Simulation summary

[r²SCAN] TbGa [Cmcm]: interband ε_2 at 3 eV = 10, interband ε_2 at 5 eV = 12
[r²SCAN] Rb3Ho2ErO6 [C2/m] (remark: 4f levels left out): theoretical minimum direct band gap = 4.21 eV
[r2SCAN with HSE06 band edges] BaTi2O5 [Pnma], Ta on Ti's site, site 4c at 0.27 0.25 0.9 (remark: further charges may be stable): (0/+) thermodynamic transition level above the valence band edge = 4.02 eV, (0/+) thermodynamic transition level below the conduction band edge = 0.51 eV
[r²SCAN] Ca6Ni2In [Immm]: V/N = 29 Å3/atom